crystal	symmetry	system	functional	longest distance from Hf to its first shell of neighbours [Å]	mean transverse strain [%]
HfTiAu2	C2/m	ε_[100] = +3.6%, uniaxial	r2SCAN	3.848	-1.062